Calculated properties

Calculations on Rh₃PdGa₂ (space group Pmc2₁, #26) with DFT (r2SCAN) yield a field gradient Vzz (Pd) of -3.60 ×10²¹ V/m², a field gradient's asymmetry (Pd) of 0.20, a quadrupole coupling size (Pd) of 57.4 MHz and a highest NQR line (Pd) of 17.1 MHz. Calculations on Li₂AgBiBr₆ (space group C2, #5) with r²SCAN+rVV10 yield a field gradient Vzz (Ag) of -1.02 ×10²¹ V/m², a field gradient's asymmetry (Ag) of 0.63, a field gradient Vzz (Bi) of 1.60 ×10²¹ V/m², a field gradient's asymmetry (Bi) of 0.80, a quadrupole coupling size (Bi) of 16.3 MHz and a highest NQR line (Bi) of 2.57 MHz. Calculations on Mg₃₀FeVO₃₂ (space group P4/mmm, #123) with r²SCAN+U yield a field gradient Vzz (Fe) of 18.5 ×10²¹ V/m², a field gradient's asymmetry (Fe) of 0.00, a field gradient Vzz (V) of 0.193 ×10²¹ V/m², a field gradient's asymmetry (V) of 0.00, a quadrupole coupling size (V) of 0.242 MHz and a highest NQR line (V) of 0.052 MHz. Calculations on RbVBP₂O₈(OH) (space group P2₁/c, #14) with r²SCAN+U yield a field gradient Vzz (B) of -0.27 ×10²¹ V/m², a field gradient's asymmetry (B) of 0.44, a quadrupole coupling size (B) of 0.267 MHz and a highest NQR line (B) of 0.138 MHz. Calculations on K₃Be₂PaO₆ (space group P3̄m1, #164) with DFT (r2SCAN) yield a field gradient Vzz (Be) of 1.37 ×10²¹ V/m², a field gradient's asymmetry (Be) of 0.00, a quadrupole coupling size (Be) of 1.76 MHz, a highest NQR line (Be) of 0.878 MHz, a field gradient Vzz (Pa) of -17.8 ×10²¹ V/m² and a field gradient's asymmetry (Pa) of 0.00. With DFT (r2SCAN), we obtain for CuHg₂GaS₄ (space group I4̄, #82) a field gradient Vzz (Cu) of -0.76 ×10²¹ V/m², a field gradient's asymmetry (Cu) of 0.00, a quadrupole coupling size (Cu) of 4.02 MHz, a highest NQR line (Cu) of 2.01 MHz, a field gradient Vzz (Ga) of -0.70 ×10²¹ V/m² and a field gradient's asymmetry (Ga) of 0.00. Calculations on FrBiCl14 (space group P1) with r²SCAN+rVV10 yield a field gradient Vzz (Fr) of 7.78 ×10²¹ V/m², a field gradient's asymmetry (Fr) of 0.31, a field gradient Vzz (Bi) of -26.4 ×10²¹ V/m², a field gradient's asymmetry (Bi) of 0.77, a quadrupole coupling size (Bi) of 270 MHz and a highest NQR line (Bi) of 42.7 MHz. Calculations on La₂ScSi₂ (space group P4/mbm, #127) with DFT (r2SCAN) yield a field gradient Vzz (La) of 9.95 ×10²¹ V/m², a field gradient's asymmetry (La) of 0.06, a quadrupole coupling size (La) of 49.6 MHz, a highest NQR line (La) of 10.6 MHz, a field gradient Vzz (Sc) of 3.41 ×10²¹ V/m² and a field gradient's asymmetry (Sc) of 0.00. With DFT (r2SCAN), we obtain for CuAg₄Ga₇ (space group P3̄m1, #164) a field gradient Vzz (Cu) of -1.92 ×10²¹ V/m², a field gradient's asymmetry (Cu) of 0.00, a quadrupole coupling size (Cu) of 10.2 MHz and a highest NQR line (Cu) of 5.12 MHz. Calculations on Ca₂Rh₃CuSn₄ (space group P4̄m2, #115) with DFT (r2SCAN) yield a field gradient Vzz (Ca) of 0.99 ×10²¹ V/m², a field gradient's asymmetry (Ca) of 0.48, a quadrupole coupling size (Ca) of 0.978 MHz, a highest NQR line (Ca) of 0.205 MHz, a field gradient Vzz (Cu) of 2.45 ×10²¹ V/m² and a field gradient's asymmetry (Cu) of 0.00. With r²SCAN+U+rVV10, we obtain for MnPuI₆ (space group P3̄1m, #162) a field gradient Vzz (Mn) of -0.57 ×10²¹ V/m², a field gradient's asymmetry (Mn) of 0.00, a quadrupole coupling size (Mn) of 4.55 MHz, a highest NQR line (Mn) of 1.37 MHz, a field gradient Vzz (I) of -23.9 ×10²¹ V/m² and a field gradient's asymmetry (I) of 0.98. With r²SCAN+rVV10, we obtain for Ba₃LaInS₆ (space group R3̄c, #167) a field gradient Vzz (S) of 5.38 ×10²¹ V/m², a field gradient's asymmetry (S) of 0.23, a quadrupole coupling size (S) of 9.02 MHz and a highest NQR line (S) of 4.55 MHz. With r²SCAN+U, we obtain for AgMn₆(P₃O₁₀)(P₂O₇)₂ (space group P2₁/m, #11) a field gradient Vzz (Ag) of 5.32 ×10²¹ V/m² and a field gradient's asymmetry (Ag) of 0.40. Calculations on Ba2Cu2CmNbO8 (space group P4/mmm) with r²SCAN+U yield a field gradient Vzz (Ba) of 3.54 ×10²¹ V/m², a field gradient's asymmetry (Ba) of 0.00, a quadrupole coupling size (Ba) of 20.2 MHz, a highest NQR line (Ba) of 10.1 MHz, a field gradient Vzz (Cu) of -12.6 ×10²¹ V/m² and a field gradient's asymmetry (Cu) of 0.01. Calculations on Ca3P2 (space group Ia-3) with r²SCAN+rVV10 yield a field gradient Vzz (Ca) of -2.49 ×10²¹ V/m², a field gradient's asymmetry (Ca) of 0.45, a quadrupole coupling size (Ca) of 2.46 MHz and a highest NQR line (Ca) of 0.516 MHz. With r²SCAN+U+rVV10, we obtain for C4H20Cl4CoN2O4 (space group P-1) a field gradient Vzz (N) of 1.62 ×10²¹ V/m², a field gradient's asymmetry (N) of 0.67, a quadrupole coupling size (N) of 0.803 MHz, a highest NQR line (N) of 0.737 MHz, a field gradient Vzz (Co) of -11.1 ×10²¹ V/m² and a field gradient's asymmetry (Co) of 0.63. With r²SCAN+rVV10, we obtain for Ta3TeI4Cl3 (space group P3m1) a field gradient Vzz (Ta) of -15.3 ×10²¹ V/m², a field gradient's asymmetry (Ta) of 0.16, a quadrupole coupling size (Ta) of 1173 MHz, a highest NQR line (Ta) of 251 MHz, a field gradient Vzz (Te) of 0.074 ×10²¹ V/m² and a field gradient's asymmetry (Te) of 0.00. With r²SCAN+U, we obtain for Sr₂Cu(SeO₃)₂Cl₂ (space group P2₁/c, #14) a field gradient Vzz (Sr) of -4.59 ×10²¹ V/m², a field gradient's asymmetry (Sr) of 0.30, a quadrupole coupling size (Sr) of 33.9 MHz, a highest NQR line (Sr) of 5.60 MHz, a field gradient Vzz (Cu) of -18.5 ×10²¹ V/m² and a field gradient's asymmetry (Cu) of 0.06. Calculations on Cu₂SeF (space group C2/m, #12) with DFT (r2SCAN) yield a field gradient Vzz (Se) of 7.55 ×10²¹ V/m², a field gradient's asymmetry (Se) of 0.31, a field gradient Vzz (F) of 5.90 ×10²¹ V/m² and a field gradient's asymmetry (F) of 0.25. With DFT (r2SCAN), we obtain for Nd₃Co₃Ga (space group Cmcm, #63) a field gradient Vzz (Ga) of -5.59 ×10²¹ V/m², a field gradient's asymmetry (Ga) of 0.96, a quadrupole coupling size (Ga) of 23.1 MHz and a highest NQR line (Ga) of 13.2 MHz. With DFT (r2SCAN), we obtain for adolfpateraite (KUO₂(SO₄)(OH)·H₂O) a field gradient Vzz (S) of 2.05 ×10²¹ V/m², a field gradient's asymmetry (S) of 0.95, a quadrupole coupling size (S) of 3.44 MHz and a highest NQR line (S) of 1.96 MHz. With DFT (r2SCAN), we obtain for SmCuPb (space group P63/mmc) a field gradient Vzz (Cu) of 3.86 ×10²¹ V/m², a field gradient's asymmetry (Cu) of 0.00, a quadrupole coupling size (Cu) of 20.5 MHz, a highest NQR line (Cu) of 10.3 MHz, a field gradient Vzz (Pb) of 3.49 ×10²¹ V/m² and a field gradient's asymmetry (Pb) of 0.00. With DFT (r2SCAN), we obtain for NbVFe₂ (space group P4/mmm, #123) a field gradient Vzz (Nb) of 0.31 ×10²¹ V/m², a field gradient's asymmetry (Nb) of 0.00, a quadrupole coupling size (Nb) of 2.38 MHz, a highest NQR line (Nb) of 0.396 MHz, a field gradient Vzz (V) of -0.06 ×10²¹ V/m² and a field gradient's asymmetry (V) of 0.00. Calculations on CsIn₅Br₆ (space group C2/m, #12) with r²SCAN+rVV10 yield a field gradient Vzz (Cs) of -6.71 ×10²¹ V/m², a field gradient's asymmetry (Cs) of 0.51, a quadrupole coupling size (Cs) of 0.557 MHz and a highest NQR line (Cs) of 0.116 MHz.